First-principles data

formula, symmetry, method, result
BaSrPt2As2, No. 164, PET-OMAD-S (machine-learned potential), cell volume 145.7 Å³; number of formula units Z 1
AuBiSSe, No. 160, PBE+D3(BJ), unit cell volume (hexagonal axes) 323.6 Å³; number of formula units Z 3